Computed values

Crystal & Symmetry & Theory & Result \\
\hline
NbW & No. 65 & RPBE & unit-cell volume 68.73 Å³; number of formula units Z 2 \\
TaNb3CB3 & No. 160 & MACE-MPA-0 (machine-learned potential) & volume of the conventional unit cell (hexagonal axes) 288.5 Å³; number of atoms in the cell 24 \\
Ta5Nb4Ru & No. 123 & PET-MAD-S 1.6 (machine-learned potential) & conventional cell volume 176.0 Å³; number of formula units Z 1 \\
inverse perovskite Sr3PbO & - & AM05 & volume of the unit cell 135.2 Å³; number of atoms in the cell 5 \\